Simulation summary

| Compound | Space group | Functional | Net magnetic moment [μB/formula unit] |
|---|---|---|---|
| PdAs2 | Pnnm | r2SCAN | 0.00 |